film of MgBr2(0001) on Ag2GeS3(010) | r2SCAN+rVV10 | work of separation 0.221 J/m² | shortest distance across 3.55 Å | interface dipole -0.267 eV
GeSiON2 (Cm) | DFT-r2SCAN | formation energy -1.24 eV per atom
Rb4YPu3O12 (I4/mmm) | DFT-r2SCAN | energy above hull 38 meV/atom | cohesive energy 5.29 eV/atom | density 7.07 g/cm³ | formation energy with spin-orbit coupling -2.801 eV/atom
ScCo4Ag (F-43m) | DFT-r2SCAN | nearest neighbours (Co–Co) 2.41 Å | nearest neighbours (Co–Ag) 2.84 Å | nearest neighbours (Sc–Co) 2.84 Å